DFT results

intermetallic NaLi₄ (R3̄m)
functional: r2SCAN
cell volume V (hexagonal axes): 364.3 Å³
number of formula units Z: 3
volume per atom: 24.29 Å³

Nb₃B₂C₂ (R3̄m)
functional: rev-vdW-DF2
cell volume V (hexagonal axes): 217.1 Å³
number of atoms in the cell: 21

TiCo6Si5 (Cmmm)
functional: PET-OMat-S (machine-learned potential)
cell volume V: 267.6 Å³
number of formula units Z: 2

NaLaHf2O6 (Fm-3m)
functional: LDA
cell volume V: 529.7 Å³
number of formula units Z: 4

intermetallic Cu₂In (Fd3̄m)
functional: r2SCAN
cell volume V (Z = 8): 350.6 Å³

double perovskite Cs₂NaInCl₆
functional: r2SCAN
cell volume V: 1183 Å³
number of atoms in the cell: 40

zirconium nitride Zr₃N (P6₃/mmc)
functional: r2SCAN
cell volume V: 145.4 Å³
number of atoms in the cell: 8
volume per atom: 18.17 Å³

intermetallic Li₂AgAl (F4̄3m)
functional: WC
cell volume V: 244.7 Å³
number of formula units Z: 4

intermetallic Y₂AgSn (Amm2)
functional: SCAN
cell volume V (8 atoms): 208.6 Å³

Zr₂GeSeS₄ (P2₁/m)
functional: HSE06
cell volume V (16 atoms): 421.1 Å³

c-Hf₃N₄
functional: r2SCAN, at 300 K with vibrations
cell volume V: 305.5 Å³
number of atoms in the cell: 28

Ca2MgRh2 (Immm)
functional: BEEF-vdW
cell volume V: 221.6 Å³
number of formula units Z: 2

ZnS (Cm)
functional: PBEsol
cell volume V: 307.9 Å³
number of formula units Z: 8
volume per atom: 19.24 Å³

Cu₃PAs (Pmm2)
functional: PET-OMat-S (machine-learned potential)
cell volume V (5 atoms): 81.86 Å³

cadmium mercury tin selenide CdHg₃Sn₄Se₄ (P3m1)
functional: r2SCAN
cell volume V: 333.5 Å³
number of formula units Z: 1

Ni₂TeSe₆ (P3̄1m)
functional: PBEsol
cell volume V (9 atoms): 176.9 Å³

strontium iridium silicide SrIrSi (P2₁3)
functional: r2SCAN
cell volume V: 272.0 Å³
number of atoms in the cell: 12

potassium iron ruthenium oxide KFe₄RuO₈ (P3̄1m)
functional: r2SCAN+U
cell volume V: 172.5 Å³
number of atoms in the cell: 14

AlCo5Ni4 (P3m1)
functional: SevenNet-0 (machine-learned potential)
cell volume V (10 atoms): 112.8 Å³

HgGaSbSe (R3m)
functional: r2SCAN50
cell volume V (hexagonal axes, Z = 3): 334.8 Å³
volume per atom: 27.90 Å³

intermetallic TiPt₆Sn (P4/mmm)
functional: vdW-DF
cell volume V (8 atoms): 135.4 Å³
volume per atom: 16.93 Å³

CoCuAl5 (Cm)
functional: PBE
cell volume V: 200.5 Å³
number of atoms in the cell: 14

calcium bismuth sulfide Ca₂BiS (R3̄m)
functional: PET-OMat-S (machine-learned potential)
cell volume V (hexagonal axes, 12 atoms): 338.8 Å³

platinum palladium silicide Pt₃PdSi₄ (Pm)
functional: SevenNet-l3i5 (machine-learned potential)
cell volume V: 122.7 Å³
number of atoms in the cell: 8
volume per atom: 15.34 Å³

intermetallic BaPt₂Ga (Pmmn)
functional: r2SCAN
cell volume V: 190.0 Å³
number of atoms in the cell: 8

barium bismuth tantalum oxide Ba₂BiTaO₆ (P4/mmm)
functional: r2SCAN+rVV10
cell volume V (10 atoms): 156.6 Å³
volume per atom: 15.66 Å³

tin indium telluride SnIn₂Te₄ (C2/m)
functional: rev-vdW-DF2
cell volume V: 442.1 Å³
number of atoms in the cell: 14

sodium actinium yttrium sulfide Na₂AcYS₄ (P2/m)
functional: PBEsol
cell volume V (8 atoms): 195.3 Å³

intermetallic Pt₁₀Au₃Zn₃ (Pmma)
functional: r2SCAN
cell volume V: 490.9 Å³
number of formula units Z: 2

cesium rhenium sulfide CsReS₄ (I4₁/amd)
functional: MACE-MPA-0+D3(BJ) (machine-learned potential)
cell volume V: 767.2 Å³
number of formula units Z: 4

orthorhombic perovskite NaTaO₃ (Pnma)
functional: PBE
cell volume V: 242.2 Å³
number of formula units Z: 4
volume per atom: 12.11 Å³

Hg₅STe₄ (R3m)
functional: PBEsol
cell volume V (hexagonal axes, 30 atoms): 977.6 Å³